## Au₃Zn contact on AlN (000-1)
r²SCAN with HSE06 band edges results
remark: this method failed its lab check
electron barrier height: 3.31 eV
hole barrier height: 2.30 eV

## hexagonal BaVSe₃, (20-21) surface, terminated by Se (out of BaSe₃), with BaSe (out of BaSe₃) and V beneath and, on the other side, terminated by 2 Se (out of BaSe₃), with V, BaSe₂ (out of BaSe₃) and V beneath
r2SCAN meta-GGA results
averaged surface energy E_surf: 0.25 J m-2
average tensile surface stress (τ_11 + τ_22)/2: 0.5 N/m

## Hf₂ZrIrAu₂Al₃ (No. 38), (0 1 0) surface, 11.6 Å thick layer
TM results
remark: doubtful: it includes the strain energy of another functional's geometry
surface energy σ: 2.2 J m-2

## AgCuSnTe₃ (No. 11), (0 1 0) surface, 6.4 Å thick layer
HSE06 hybrid DFT results
remark: doubtful: this k-mesh is coarse for a metal
E_vac − E_VBM: 5.2 eV